First-principles data

Crystal	Space group	Method	Real part ε1 of the complex permittivity for 633 nm light	Imaginary dielectric function ε2(633 nm)
Nd3Ag4Sn4	Immm	r²SCAN	6.8	18
Ti4Nb4Ir	I4/mmm	r²SCAN	-6.2	28